Calculated properties

[GFN1-xTB (tight binding)] Sn3Si [P3m1]: unit cell volume = 247.2 Å³, number of formula units Z = 2